Simulation summary

When an In substitutional on Cd in ordered CdTe$_{0.25}$Se$_{0.75}$ in Pmm2, #25 (site 1a at 0 0 0, in the growth that favours it most) is calculated with r²SCAN+rVV10 with HSE06 band edges, the defect formation energy at the valence band maximum (q = +1) is -0.95 eV and the defect formation energy at the valence band maximum (q = 0) is 0.32 eV.

We ran r²SCAN with HSE06 band edges on Ag on Cu's site in AgCuGa2O4 in P-6m2 (in the growth that favours it most) and found that its defect formation energy at the valence band maximum (q = 0) is 0.15 eV.

When Mg vacancy in BaMg2Sb2 in P-3m1 (in the growth that favours it most) is calculated with r²SCAN+rVV10 with HSE06 band edges, the defect formation energy at the valence band maximum (q = -1) is 2.47 eV and the defect formation energy at the valence band maximum (q = -2) is 2.76 eV.

When a Zn-on-Mg antisite in ordered Mg$_{0.5}$Zn$_{0.5}$S in Pmc2$_1$, #26 (in the growth that favours it most) is calculated with r²SCAN with HSE06 band edges, the defect formation energy at the valence band maximum (q = +2) is 0.55 eV and the defect formation energy at the valence band maximum (q = 0) is -0.01 eV.

When La vacancy in SrLa2S2F4 in I4/mmm (in the growth that favours it most) is calculated with r²SCAN with HSE06 band edges, the defect formation energy at the valence band maximum (q = +3) is 0.24 eV, the defect formation energy at the valence band maximum (q = +2) is 0.98 eV, the defect formation energy at the valence band maximum (q = +1) is 1.30 eV, the defect formation energy at the valence band maximum (q = 0) is 3.02 eV, the defect formation energy at the valence band maximum (q = -1) is 3.72 eV and the defect formation energy at the valence band maximum (q = -2) is 5.47 eV.

When a Zr-site vacancy in 1T-ZrS$_2$ in P$\bar{3}$m1, #164 (in the growth that favours it most) is calculated with r²SCAN+rVV10 with HSE06 band edges, the defect formation energy at the valence band maximum (q = +4) is 4.46 eV, the defect formation energy at the valence band maximum (q = +3) is 3.99 eV, the defect formation energy at the valence band maximum (q = +2) is 3.66 eV, the defect formation energy at the valence band maximum (q = +1) is 3.96 eV, the defect formation energy at the valence band maximum (q = 0) is 3.47 eV and the defect formation energy at the valence band maximum (q = -1) is 4.78 eV.

We ran r²SCAN with HSE06 band edges on a F substitutional on O in BaSbO$_2$Cl in Cmcm, #63 (in the growth that favours it most) (remark: further charges may be stable) and found that its defect formation energy at the valence band maximum (q = +1) is -0.83 eV, its defect formation energy at the valence band maximum (q = 0) is 2.04 eV and its defect formation energy at the valence band maximum (q = -1) is 4.62 eV.

We ran r²SCAN+rVV10 with HSE06 band edges on a Sr-site vacancy in Sr$_2$ZnP$_2$ in Ibam, #72 (in the growth that favours it most) and found that its defect formation energy at the valence band maximum (q = +2) is 1.85 eV, its defect formation energy at the valence band maximum (q = +1) is 2.52 eV, its defect formation energy at the valence band maximum (q = 0) is 2.19 eV and its defect formation energy at the valence band maximum (q = -2) is 2.77 eV.